r2SCAN gives K1 N2 Na1 O4 (space group #12) a unit cell volume (16 atoms) of 248.0 Å³.
revPBE gives epsilon-Cu3Sn (space group Cmcm) a unit cell volume (Z = 20) of 1197 Å³ and a volume per atom of 14.96 Å³.
SevenNet-0 (machine-learned potential) predicts that Hf1 O4 Zr1 (space group #141) has a unit cell volume (24 atoms) of 267.1 Å³ and a volume per atom of 11.13 Å³.
r2SCAN predicts that InAlO (space group P1) has a unit cell volume of 1255 Å³ and a number of formula units Z of 26.
PBEsol gives Ga1 In4 N6 Y1 (space group #8) a unit cell volume (Z = 2) of 360.6 Å³ and a volume per atom of 15.03 Å³.
r2SCAN predicts that B7 C1 Mn2 Y2 (space group #26) has a unit cell volume (Z = 2) of 229.9 Å³ and a volume per atom of 9.580 Å³.
r2SCAN gives zinc blende SiGe a unit cell volume of 171.7 Å³, a number of atoms in the cell of 8 and a volume per atom of 21.46 Å³.
PET-MAD-S 1.6 (machine-learned potential) predicts that Cd2 Mg2 S1 Se3 (space group #38) has a unit cell volume of 424.8 Å³ and a number of atoms in the cell of 16.